Computed values

Within r2SCAN meta-GGA, LuCuSe$_{2}$ (P2/m) is found to have a static dielectric constant ε$_{0}$ of 16.
NaIO$_{3}$ (R3c) was studied in r2SCAN meta-GGA, where its static dielectric constant ε$_{0}$ equals 7.